AgAu2CoIn (P3m1) was studied in PBEsol+DMFT, where its γ equals 38.980 mJ/(mol K²).
dimolybdenum carbide (Mo2C) (Pbcn) was studied in r2SCAN meta-GGA, where its formation energy relative to the convex hull equals 0.0 meV/atom, its cohesion energy equals 6.42 eV per atom, its DOS at E_F equals 0.51 per eV per atom, its bare electronic specific heat coefficient γ equals 3.63 mJ/(mol K²) and its density equals 9.09 g/cc. In experiments on it, the Sommerfeld coefficient is 3.41 mJ/(mol K²) for MoC0.5 (α-Mo2C, orthorhombic, carbon ordered, low-temperature heat capacity) and the density is 9.18 g/cm³ (β, orthorhombic). In experiments on Mo2C (β, hexagonal, P63/mmc), the cohesive energy is 7.18 eV per atom (atomization energy from thermochemical data at 298 K).
CoRuTiZn (P4mm) was studied in r2SCAN meta-GGA, where its formation energy relative to the convex hull equals 111 meV/atom, its cohesion energy equals 4.63 eV per atom, its DOS at E_F equals 0.53 per eV per atom, its bare electronic specific heat coefficient γ equals 4.96 mJ/(mol K²) and its density equals 8.58 g/cc.
Within r²SCAN+U, FeO6PdSb (P-31c) is found to have a C_V at 50 K of 15.3 J/(mol K), a C_V at 100 K of 54.0 J/(mol K), a C_V at 200 K of 122.4 J/(mol K), a C_V at 298 K of 162.9 J/(mol K), a C_V at 600 K of 205.2 J/(mol K) and a C_V at 1000 K of 216.9 J/(mol K).
Al8Si15As9 (P-4m2) was studied in r²SCAN, quasi-harmonic to first order, at constant pressure, with the electrons' part, if any, where its r2SCAN-calculated heat capacity Cp at room temperature equals 678 J/(mol K).
Within r2SCAN meta-GGA, Fe2IrV (P4/mmm) is found to have a formation energy relative to the convex hull of 76 meV/atom, a cohesion energy of 5.51 eV per atom, a DOS at E_F of 0.67 per eV per atom, a bare electronic specific heat coefficient γ of 6.28 mJ/(mol K²), a density of 11.47 g/cc and an E_form (SOC) of -0.232 eV per atom.
Within PBEsol+DMFT, Ga4V (Im-3m) is found to have a γ of 12.880 mJ/(mol K²).
CrSbSe4 (C2/m) was studied in r²SCAN+rVV10, where its formation energy relative to the convex hull equals 18 meV/atom, its cohesion energy equals 3.36 eV per atom, its DOS at E_F equals 0.19 per eV per atom, its bare electronic specific heat coefficient γ equals 2.70 mJ/(mol K²), its density equals 5.67 g/cc and its E_form (SOC) equals -0.467 eV per atom.
a LaPdRhSi2(100) slab (I-4m2) (slab thickness = 4.1 Å) was studied in PBEsol+DMFT, where its γ equals 11.075 mJ/(mol K²).
Zr2Ni6Cu (C2/m) was studied in r2SCAN meta-GGA, where its formation energy relative to the convex hull equals 29 meV/atom, its cohesion energy equals 5.16 eV per atom, its DOS at E_F equals 0.69 per eV per atom, its bare electronic specific heat coefficient γ equals 14.67 mJ/(mol K²) and its density equals 8.64 g/cc.
C8CoFeSr6 (P-1) was studied in PBEsol+DMFT, where its γ equals 45.50 mJ/(mol K²).
Ba3MgSi2 (Ibam) was studied in r2SCAN meta-GGA, where its C_V at 50 K equals 65.4 J/(mol K), its C_V at 100 K equals 109.8 J/(mol K), its C_V at 200 K equals 136.8 J/(mol K), its C_V at 298 K equals 143.4 J/(mol K), its C_V at 600 K equals 148.2 J/(mol K) and its C_V at 1000 K equals 149.4 J/(mol K).